Calculated properties

With RPBE, we obtain for cubic AlN (F-43m) a unit-cell volume of 86.09 Å³, a number of atoms in the cell of 8 and a volume per atom of 10.76 Å³. With r2SCAN+rVV10, we obtain for triclinic Ir4Si3As2Te3 (P-1) a unit-cell volume of 445.9 Å³ and a number of formula units Z of 2. With r²SCAN, we obtain for B2 YAu (Pm-3m) a unit-cell volume of 46.08 Å³ and a number of formula units Z of 1. With MACE-MPA-0 (machine-learned potential), we obtain for tetragonal HfFeIr2Ni2Ga2 (P-4m2) a unit-cell volume of 113.2 Å³ and a number of atoms in the cell of 8. With PBEsol, we obtain for AlB2-type NbB2 (P6/mmm) a unit-cell volume of 27.29 Å³ and a number of atoms in the cell of 3. Calculations on hexagonal intermetallic Cu3Rh (P6_3/mmc) with PBEsol yield a unit-cell volume of 95.89 Å³ and a number of atoms in the cell of 8. Calculations on monoclinic LaSbO3 (P2_1/c) with r²SCAN yield a unit-cell volume (Z = 4) of 372.0 Å³. Calculations on trigonal InAl3N3As (P3m1) with PBEsol yield a unit-cell volume (Z = 1) of 113.9 Å³. Calculations on orthorhombic RbCuZrTeSe2 (Cmcm) with r2SCAN+rVV10 yield a unit-cell volume of 661.4 Å³ and a number of atoms in the cell of 24. With HISS, we obtain for monoclinic KICl (Cm) a unit-cell volume of 504.8 Å³ and a number of formula units Z of 4. Calculations on tetragonal intermetallic ZrTa2 (I4/mmm) with PBEsol yield a unit-cell volume of 114.9 Å³ and a number of formula units Z of 2. With MS2, we obtain for cubic Cs2AgBiBr6 a unit-cell volume of 1447 Å³ and a number of formula units Z of 4. Calculations on monoclinic silver selenide Ag5Se3 (C2/m) with r²SCAN yield a unit-cell volume (32 atoms) of 717.4 Å³ and a volume per atom of 22.42 Å³. Calculations on tetragonal La2Al4Si4ON (P4/mmm) with MACE-MPA-0 (machine-learned potential) (remark: doubtful: it relaxed to a cell whose proportions differ from the given one's by over 8%) yield a unit-cell volume (Z = 1) of 198.2 Å³. With HSE06, we obtain for orthorhombic intermetallic CoCuAl2 (Cmme) a unit-cell volume of 194.2 Å³ and a number of formula units Z of 4. With r2SCAN+rVV10, we obtain for rhombohedral SbAsTe2Se (R3m) a unit-cell volume (hexagonal axes, Z = 3) of 432.3 Å³. With r2SCAN+D3(BJ), we obtain for trigonal SiGe3O8 (P3m1) a unit-cell volume of 235.3 Å³ and a number of formula units Z of 1. Calculations on tetragonal intermetallic ScIrPdIn (I-4m2) with optB88-vdW yield a unit-cell volume of 138.0 Å³ and a number of formula units Z of 2. Calculations on tetragonal potassium gallium germanide KGa3Ge (I4mm) with r²SCAN yield a unit-cell volume of 216.6 Å³ and a number of atoms in the cell of 10. Calculations on tetragonal intermetallic TaAu5 (P4/mmm) with PBEsol yield a unit-cell volume of 102.0 Å³ and a number of atoms in the cell of 6. With r²SCAN, we obtain for rhombohedral Mg3TeO6 (R3) a unit-cell volume (hexagonal axes, Z = 3) of 317.4 Å³ and a volume per atom of 10.58 Å³. Calculations on rhombohedral AlGa3P2As2 (R3m) with PET-OMat-S (machine-learned potential) yield a unit-cell volume (hexagonal axes) of 534.3 Å³, a number of formula units Z of 3 and a volume per atom of 22.26 Å³. With r2SCAN+D3(BJ), we obtain for Al5P2AsSb2 (Imm2) a unit-cell volume of 479.6 Å³ and a number of formula units Z of 2. With PBEsol, we obtain for orthorhombic intermetallic MoRh (Cmmm) (remark: doubtful: it relaxed to a cell whose proportions differ from the given one's by over 8%) a unit-cell volume of 57.03 Å³ and a number of formula units Z of 2.